Compound & Symmetry & System & experiment & Functional & Lowest photon energy hν with α ≥ 10 μm⁻¹ [eV] & Optical reflectivity at a wavelength of 589 nm [%] & 589 nm refractive index & Imaginary refractive index (589 nm) & 193 nm refractive index & Imaginary refractive index (193 nm) \\
\hline
SrO (strontium oxide) & P6$_3$/mmc & -2% biaxial strain in the (11-20) plane & unstrained SrO (Fm-3m): refractive index = 1.87 (average index) & DD-r²SCANH & 5.964 & 8.464 & 1.821 & 0.000 & 2.142 & 0.216 \\